First-principles data

We ran r²SCAN+D3(BJ) on a neutral vacancy on the Al sublattice (site 3 of 4) in ordered In0.5Al0.5P0.125As0.875 (space group No. 160) (relative to the pure elements, supercell of 48 atoms) (remark: doubtful: it includes the strain energy of another functional's geometry) and found that its defect formation enthalpy ΔH_f is 3.92 eV.